With MACE-MPA-0 (machine-learned potential), we obtain for damiaoite (In2Pt) (uniaxial strain ε = +2.25% along [110]) a lowest optical phonon at the zone centre (negative if imaginary) of 118.6 cm⁻¹.